Simulation summary

optB88-vdW predicts that Ag2BC2 (I4/mmm, no. 139) has a formation energy of 1.13 eV/atom.

r2SCAN+rVV10 predicts that R3m ZrCl2(0001) on R-3 MgTiO3(0001) has a work of separation of 0.36 J/m², a shortest distance across of 2.73 Å and an interface dipole of -0.37 eV.

r2SCAN meta-GGA gives sphalerite-type CdSe a band edge's slope at 300 K (valence edge at a fixed lattice) of 0.22 meV/K, a band edge's zero point shift (valence edge at a fixed lattice) of 31 meV and a band edge's shift at 300 K (valence edge at a fixed lattice) of 83 meV.

r2SCAN meta-GGA gives Zn2Sn2As3N (C2, no. 5) a shear modulus of 39.7 GPa, a Young's modulus of 101 GPa, a Poisson ratio of 0.28, a density of 5.81 g/cm³, a hydrostatic bulk modulus of 75.4 GPa and a universal anisotropy index of 0.63.

r2SCAN meta-GGA gives Rh2Ga9 (Pc) a states at the Fermi level per eV per atom of its element (Rh 4d) of 0.19, a states at the Fermi level per eV per atom of its element (Ga 4s) of 0.048 and a states at the Fermi level per eV per atom of its element (Ga 4p) of 0.17.

r2SCAN meta-GGA gives La3In2Ga3O12 (Ia-3d) (at 300 K) a lattice thermal conductivity of 7.1 W/(m K), an isotopically pure lattice thermal conductivity of 7.7 W/(m K), a lattice thermal conductivity in 100 nm grains of 3.7 W/(m K), a lattice thermal diffusivity of 2.9 mm²/s, an isochoric heat capacity of 2.42 MJ/(m³ K) and a heat capacity weighted anharmonic linewidth percent of frequency of 1.5.

r2SCAN meta-GGA predicts that PtSbSe (P213, no. 198) has a plasma energy of 3.4 eV, a root mean square Fermi speed of 0.44 ×10⁶ m/s, a coupling weighted logarithmic mean phonon energy of 13 meV, a coupling weighted root mean square phonon energy of 15 meV, a lambda times mean square phonon energy of 110 meV² and a phonon energy below which half of lambda lies of 14 meV.

PET-MAD-S 1.6 (machine-learned potential) predicts that Cu3Ni3Sn2 (Pm, no. 6) (+2.4% equibiaxial strain in (010), other strain components zero) has an energy relative to the unstrained cell of 13.80 meV/atom and a mean in-plane stress, positive in tension of 6.576 GPa.

PBEsol on HSE06 bands + SOC predicts that AlAs ([001], [110] shear strain component = +3.6%) has an electron mobility at 300 K (mean over directions) of 442.9 cm²/(V s) and a hole mobility at 300 K (mean over directions) of 365.0 cm²/(V s). In the lab, unstrained AlAs (F-43m) shows a hole mobility of 100 cm²/(V s) (300 K). In the lab, unstrained AlAs (cubic, F-43m) shows an electron mobility of 180 cm²/(V s) (300 K).

AM05 gives rutile NiF2 (P42/mnm, no. 136) a spin moment of Ni of 1.54 μB. Experimentally, it has an ordered moment of 2 μB (rutile, for Ni).

r2SCAN + SOC predicts that TlBi2Cl7 (P-1, no. 2) has a valence spin splitting of 0.00 meV, a valence spin splitting coefficient α of 0.00 eV Å, a conduction spin splitting of 0.00 meV and a conduction spin splitting coefficient α of 0.00 eV Å.

r2SCAN+rVV10 predicts that 1T-NbS2 has a unscreened plasma energy of free electrons of 4.46 eV, a least unscreened plasma energy over polarisations of 2.02 eV, a lowest plasmon of 21.42 eV, a plasmonic quality −ε1/ε2 at 633 nm of 0.11 and a sunlight absorbed by an opaque piece of 57 %.

r2SCAN meta-GGA gives MgCuAu4Al2 (R-3m) an interband ε2 (0.5 eV) of 46, an interband ε2 (0.75 eV) of 25, an interband ε2 (1 eV) of 19, an interband ε2 (1.25 eV) of 13, an interband ε2 (1.5 eV) of 13 and an interband ε2 (2 eV) of 20.

r2SCAN meta-GGA gives Ba2CuIn7 (P-4m2, no. 115) an electrons per atom (filled shells, In 5p) of 2.3 and a band centre from the Fermi level (filled shells, In 5p) of -2.72 eV.

r2SCAN+rVV10 predicts that Fm-3m Au(111) on P63/mmc V2AlC(0001) has a work of separation of 4.44 J/m², a shortest distance across of 2.75 Å and a contact potential of 0.39 eV.

r2SCAN meta-GGA gives CuCr4RhSe8 (F-43m) a formation energy of -0.65 eV/atom.